Within r²SCAN with HSE06 band edges, S vacancy in Cu2HgSiTe2S2 (C2) (in the growth that favours it most) (remark: further charges may be stable) is found to have a defect formation energy ΔH_D,q (q = +2, E_F = E_V) of 1.20 eV and a defect formation energy ΔH_D,q (q = 0, E_F = E_V) of 0.95 eV.

Within r²SCAN, Ca3Lu4O9 (R3) (at 300 K) is found to have a lattice thermal conductivity (k_L) of 3.5 W m⁻¹ K⁻¹, an isotopically pure lattice thermal conductivity of 3.5 W m⁻¹ K⁻¹, a lattice thermal conductivity κ_L for 100 nm grains of 2.3 W m⁻¹ K⁻¹, a thermal diffusivity due to phonons of 1.4 mm²/s, a volumetric heat capacity at constant volume of 2.39 MJ/(m³ K) and an anharmonic linewidth/frequency (heat-capacity-weighted, %) of 3.2.